Computed values

[r2SCAN meta-GGA] HfAu4Al2 in R-3m: 5d orbital population per Hf atom (occupied states) = 3.1, occupied Hf 5d band center relative to the Fermi level = -2.88 eV, 5d orbital population per Au atom (occupied states) = 9.6, occupied Au 5d band center relative to the Fermi level = -5.27 eV, 3p orbital population per Al atom (occupied states) = 2.6, occupied Al 3p band center relative to the Fermi level = -3.88 eV
[r2SCAN+rVV10] YCuSnTe3 in Pnma: 4d orbital population per Y atom (occupied states) = 2.0, 3d orbital population per Cu atom (occupied states) = 9.8, centroid of the occupied Cu 3d PDOS (E_VBM = 0) = -2.28 eV, 5s orbital population per Sn atom (occupied states) = 1.9, centroid of the occupied Sn 5s PDOS (E_VBM = 0) = -6.26 eV, 5p orbital population per Sn atom (occupied states) = 1.7
[r2SCAN+rVV10] Rb2Y2USe6 in C2/m, monoclinic: 4p orbital population per Se atom (occupied states) = 4.7, centroid of the occupied Se 4p PDOS (E_VBM = 0) = -2.32 eV
[r2SCAN+rVV10] La5Bi2Sb2 in Cmce, orthorhombic: 6p orbital population per Bi atom (occupied states) = 3.7, occupied Bi 6p band center relative to the Fermi level = -2.34 eV, 5s orbital population per Sb atom (occupied states) = 1.5, occupied Sb 5s band center relative to the Fermi level = -9.43 eV, 5p orbital population per Sb atom (occupied states) = 3.6, occupied Sb 5p band center relative to the Fermi level = -2.74 eV
[r2SCAN meta-GGA] CdO in R3m, rhombohedral: 4d orbital population per Cd atom (occupied states) = 9.9, centroid of the occupied Cd 4d PDOS (E_VBM = 0) = -6.51 eV, 2p orbital population per O atom (occupied states) = 5.3, centroid of the occupied O 2p PDOS (E_VBM = 0) = -1.97 eV
[r2SCAN meta-GGA] Ca2Au2Sn in C2/c, monoclinic: 5d orbital population per Au atom (occupied states) = 9.8, occupied Au 5d band center relative to the Fermi level = -5.00 eV, 5s orbital population per Sn atom (occupied states) = 1.7, occupied Sn 5s band center relative to the Fermi level = -7.54 eV, 5p orbital population per Sn atom (occupied states) = 3.8, occupied Sn 5p band center relative to the Fermi level = -2.54 eV
[r2SCAN meta-GGA] LaPdP in P63/mmc, hexagonal: 5d orbital population per La atom (occupied states) = 2.0, occupied La 5d band center relative to the Fermi level = -3.28 eV, 4f orbital population per La atom (occupied states) = 0.2, occupied La 4f band center relative to the Fermi level = -2.37 eV, 4d orbital population per Pd atom (occupied states) = 9.2, occupied Pd 4d band center relative to the Fermi level = -3.79 eV
[r2SCAN meta-GGA] TmPtGe2 in Immm, orthorhombic: 4p orbital population per Ge atom (occupied states) = 2.9, occupied Ge 4p band center relative to the Fermi level = -3.93 eV
[r2SCAN+U] ZnNiTiO4 in P4122, tetragonal: 3d orbital population per Zn atom (occupied states) = 9.9, centroid of the occupied Zn 3d PDOS (E_VBM = 0) = -4.57 eV, 3d orbital population per Ni atom (occupied states) = 8.2, centroid of the occupied Ni 3d PDOS (E_VBM = 0) = -2.41 eV, 3d orbital population per Ti atom (occupied states) = 1.9, centroid of the occupied Ti 3d PDOS (E_VBM = 0) = -3.70 eV
[r2SCAN meta-GGA] Nb2Mn3Ru in P63/mmc: 4d orbital population per Nb atom (occupied states) = 4.3, occupied Nb 4d band center relative to the Fermi level = -2.04 eV, 3d orbital population per Mn atom (occupied states) = 5.6, occupied Mn 3d band center relative to the Fermi level = -2.78 eV, 4d orbital population per Ru atom (occupied states) = 7.4, occupied Ru 4d band center relative to the Fermi level = -2.89 eV
[r2SCAN meta-GGA] Ni2PdTe2 in C2/c: 3d orbital population per Ni atom (occupied states) = 8.9, occupied Ni 3d band center relative to the Fermi level = -1.60 eV, 4d orbital population per Pd atom (occupied states) = 9.3, occupied Pd 4d band center relative to the Fermi level = -3.38 eV, 5s orbital population per Te atom (occupied states) = 1.8, occupied Te 5s band center relative to the Fermi level = -12.36 eV
[r2SCAN meta-GGA] IrPtZn6 in Pmm2, orthorhombic: 5d orbital population per Ir atom (occupied states) = 8.6, occupied Ir 5d band center relative to the Fermi level = -2.71 eV, 5d orbital population per Pt atom (occupied states) = 9.4, occupied Pt 5d band center relative to the Fermi level = -3.75 eV, 3d orbital population per Zn atom (occupied states) = 10, occupied Zn 3d band center relative to the Fermi level = -7.71 eV
[r2SCAN meta-GGA] BaCeCuS4 in P21/m, monoclinic: 5p orbital population per Ba atom (occupied states) = 6.0, occupied Ba 5p band center relative to the Fermi level = -12.86 eV, 5d orbital population per Ce atom (occupied states) = 2.1, 4f orbital population per Ce atom (occupied states) = 1.1, occupied Ce 4f band center relative to the Fermi level = -1.32 eV, 3d orbital population per Cu atom (occupied states) = 9.6
[r2SCAN meta-GGA] LaZnB5O10 in P21/c, monoclinic: 2p orbital population per B atom (occupied states) = 1.1, centroid of the occupied B 2p PDOS (E_VBM = 0) = -5.18 eV, 2p orbital population per O atom (occupied states) = 4.9, centroid of the occupied O 2p PDOS (E_VBM = 0) = -3.01 eV
[r2SCAN+rVV10] NaTl2InCl6 in P21/c, monoclinic: 3p orbital population per Cl atom (occupied states) = 5.5, centroid of the occupied Cl 3p PDOS (E_VBM = 0) = -1.69 eV
[r2SCAN+U] FeAsO4 in I-4: 2p orbital population per O atom (occupied states) = 5.0, centroid of the occupied O 2p PDOS (E_VBM = 0) = -2.11 eV
[r2SCAN+rVV10] Ba2CaSb2 in P21/c, monoclinic: 5p orbital population per Ba atom (occupied states) = 6.0, centroid of the occupied Ba 5p PDOS (E_VBM = 0) = -13.30 eV, 5s orbital population per Sb atom (occupied states) = 1.8, centroid of the occupied Sb 5s PDOS (E_VBM = 0) = -7.64 eV, 5p orbital population per Sb atom (occupied states) = 5.0, centroid of the occupied Sb 5p PDOS (E_VBM = 0) = -0.76 eV
[r2SCAN meta-GGA] Y2ScInS6 in R3: 4d orbital population per Y atom (occupied states) = 1.6, 3d orbital population per Sc atom (occupied states) = 1.6, 5s orbital population per In atom (occupied states) = 0.9, centroid of the occupied In 5s PDOS (E_VBM = 0) = -6.02 eV, 5p orbital population per In atom (occupied states) = 1.5, 3p orbital population per S atom (occupied states) = 4.8
[r2SCAN+rVV10] Rb2NiP2 in Cmcm, orthorhombic: 4p orbital population per Rb atom (occupied states) = 6.0, centroid of the occupied Rb 4p PDOS (E_VBM = 0) = -12.65 eV, 3d orbital population per Ni atom (occupied states) = 8.9, centroid of the occupied Ni 3d PDOS (E_VBM = 0) = -1.59 eV, 3p orbital population per P atom (occupied states) = 4.0, centroid of the occupied P 3p PDOS (E_VBM = 0) = -3.30 eV
[r2SCAN+U] KFeTc2O8 in C2/m, monoclinic: 3p orbital population per K atom (occupied states) = 6.0, occupied K 3p band center relative to the Fermi level = -14.13 eV, 3d orbital population per Fe atom (occupied states) = 6.1, occupied Fe 3d band center relative to the Fermi level = -4.64 eV, 4d orbital population per Tc atom (occupied states) = 4.3, occupied Tc 4d band center relative to the Fermi level = -7.31 eV
[r2SCAN+U+rVV10] TlMgVBr6 in C2: 6s orbital population per Tl atom (occupied states) = 2.0, centroid of the occupied Tl 6s PDOS (E_VBM = 0) = -3.37 eV, 6p orbital population per Tl atom (occupied states) = 0.8, 3d orbital population per V atom (occupied states) = 3.4, centroid of the occupied V 3d PDOS (E_VBM = 0) = -1.72 eV, 4p orbital population per Br atom (occupied states) = 5.5
[r2SCAN meta-GGA] Sr4O3F2 in C2/m, monoclinic: 2p orbital population per O atom (occupied states) = 5.4, centroid of the occupied O 2p PDOS (E_VBM = 0) = -0.53 eV, 2p orbital population per F atom (occupied states) = 5.8, centroid of the occupied F 2p PDOS (E_VBM = 0) = -4.18 eV
[r2SCAN meta-GGA] BaH2TeO2F4 in Pmn21: 5p orbital population per Te atom (occupied states) = 1.7, centroid of the occupied Te 5p PDOS (E_VBM = 0) = -4.44 eV, 2p orbital population per O atom (occupied states) = 5.0, centroid of the occupied O 2p PDOS (E_VBM = 0) = -2.96 eV, 2p orbital population per F atom (occupied states) = 5.7, centroid of the occupied F 2p PDOS (E_VBM = 0) = -2.60 eV
[r2SCAN meta-GGA] Sc2Zr4Ga3N3 in C2/c: 4p orbital population per Ga atom (occupied states) = 2.2, occupied Ga 4p band center relative to the Fermi level = -2.17 eV, 2p orbital population per N atom (occupied states) = 4.1, occupied N 2p band center relative to the Fermi level = -4.92 eV